First-principles data

DFT (r2SCAN) run on TiB (Pnma) finished: bulk modulus B0 = 216 GPa
DFT (r2SCAN) run on PtNiV (Pmmm, #47) finished: bulk modulus B0 = 238 GPa
DFT (r2SCAN) run on TiFe₂CdAg₄O₈ (C2/m, #12) finished: bulk modulus B0 = 137 GPa
MACE-MPA-0 (machine-learned potential) run on Sc₄PSb₃ (Cmmm, #65) finished: bulk modulus B0 = 71 GPa
r²SCAN+U run on CoNiCa₂Si₄O₁₂ (C2, #5) finished: bulk modulus B0 = 122 GPa
LAK run on huntite-type gadolinium iron borate finished: bulk modulus B0 = 171 GPa
DFT (r2SCAN) run on ZrPb₂Ba₂O₆ (R3̄, #148) finished: bulk modulus B0 = 22 GPa
optPBE-vdW run on Cs₆OS₂ (P3̄m1, #164) finished: bulk modulus B0 = 18 GPa
DFT (r2SCAN) run on Mo₂RbO₄ (P1, #1) finished: bulk modulus B0 = 102 GPa
DFT (r2SCAN) run on Y2MgPt2 (Immm) finished: bulk modulus B0 = 103 GPa
DFT (r2SCAN) run on CuRuP (Pmn2₁, #31) finished: bulk modulus B0 = 166 GPa
DFT (r2SCAN) run on vanadium tetraphosphide (C2/c, #15) finished: bulk modulus B0 = 83 GPa
PET-OMAD-S (machine-learned potential) run on TiMo2B4 (Immm) finished: bulk modulus B0 = 264 GPa
DFT (r2SCAN) run on InCo₆As₄ (P6̄m2, #187) finished: bulk modulus B0 = 146 GPa
DFT (r2SCAN) run on ZnSiN2 (P41212) finished: bulk modulus B0 = 209 GPa
DFT (r2SCAN) run on K2OsNCl5 (Pnma) finished: bulk modulus B0 = 15 GPa